First-principles data

Q: What does r²SCAN give for Ni7Zn6Ge2 in Fd-3m, No. 227?
A: The E_f is -0.23 eV/atom.

Task: estimate the r²SCAN result for the 99Ru Mössbauer spectrum of MnRu2 in Cm, No. 8.
Answer: mean IS (vs. metallic Ru) 0.03 mm/s